First-principles data

When tetragonal Sr4Au2O (I4/mmm, no. 139) is calculated with r2SCAN meta-GGA, the volume of the conventional unit cell (Z = 2) is 401.0 Å³.
We ran rev-vdW-DF2 on SmScO3 (Pnma) and found that its unit cell volume (20 atoms) is 253.8 Å³.
When triclinic Fe2B2O5 (P-1, no. 2) is calculated with PBE+U, the volume of the unit cell (18 atoms) is 189.7 Å³.
We ran PET-OMat-S (machine-learned potential) on NbTaV2C4 (C2/m) and found that its unit cell volume is 163.5 Å³, its number of formula units Z is 2 and its volume per atom is 10.22 Å³.
When Mo2AlC MAX phase is calculated with MACE-MPA-0 (machine-learned potential), the unit cell volume (Z = 2) is 106.0 Å³.
When monoclinic RbAg3S2 (C2/m, no. 12) is calculated with r2SCAN+rVV10, the volume of the conventional unit cell (24 atoms) is 541.0 Å³.
When In2S3 (C2/m) is calculated with TM, the cell volume V is 452.3 Å³ and the number of atoms in the cell is 20.
When tetragonal Ag2Cu2SeTe (P4mm, no. 99) is calculated with r2SCAN meta-GGA, the unit cell volume is 113.5 Å³ and the number of atoms in the cell is 6.
When cubic Au2MnIn (Fm-3m, no. 225) is calculated with r2SCAN meta-GGA, the conventional cell volume is 288.0 Å³, the number of atoms in the cell is 16 and the volume per atom is 18.00 Å³.
We ran r2SCAN meta-GGA on monoclinic BaHfGe2O7 (C2, no. 5) and found that its volume of the unit cell is 316.1 Å³, its number of formula units Z is 2 and its volume per atom is 14.37 Å³.
When cubic PdPt3Ga8 (Pm-3m, no. 221) is calculated with SevenNet-l3i5 (machine-learned potential), the unit-cell volume is 217.0 Å³ and the number of formula units Z is 1.
When tetragonal Ti3Ir (P4/mmm, no. 123) is calculated with DFT (PBEsol), the cell volume (4 atoms) is 60.22 Å³.
We ran PBE+D3(BJ) on trigonal Li2SnF6 (P-31m, no. 162) and found that its volume of the unit cell (9 atoms) is 98.47 Å³.
We ran DFT (PBEsol) on orthorhombic Ag2O3 (Fdd2, no. 43) and found that its unit-cell volume is 493.1 Å³ and its number of atoms in the cell is 40.
When cubic Ir6Al2B (Fm-3m, no. 225) is calculated with PET-OMAD-S (machine-learned potential), the volume of the unit cell (Z = 4) is 483.3 Å³.
When tetragonal BaMg4Ga2Si (P4/mmm, no. 123) is calculated with DFT (PBEsol), the cell volume V (8 atoms) is 187.5 Å³.
When orthorhombic AgPSe (Pnma, no. 62) is calculated with r2SCAN+rVV10, the unit cell volume (Z = 4) is 268.2 Å³.
We ran r2SCAN meta-GGA on monoclinic ZrNbWN5 (P21/c, no. 14) and found that its volume of the conventional unit cell (Z = 4) is 421.8 Å³.
When BaGa2O4 (P6322) is calculated with SOGGA11, the unit cell volume (Z = 2) is 241.5 Å³.
We ran r2SCAN+U on SrLa4Cr5O15 (C2/m) and found that its unit cell volume is 577.5 Å³, its number of formula units Z is 2 and its volume per atom is 11.55 Å³.
When Pd is calculated with RPBE, the cell volume is 62.97 Å³ and the number of atoms in the cell is 4.
When HfZr2CoNi2Al3 (Amm2) is calculated with HISS, the unit-cell volume (Z = 2) is 277.9 Å³ and the volume per atom is 15.44 Å³.
We ran r2SCAN meta-GGA on tetragonal Ni5B3 (I4/mcm, no. 140) and found that its cell volume V (32 atoms) is 269.8 Å³.
We ran PET-MAD-S 1.6 (machine-learned potential) on Mo2IrRh (P4/mmm) and found that its unit cell volume is 58.63 Å³ and its number of formula units Z is 1.